Calculated properties

r²SCAN gives monoclinic cerium disilicate (remark: the magnetic order is undecided) a total magnetic moment of 2.00 μB/formula unit.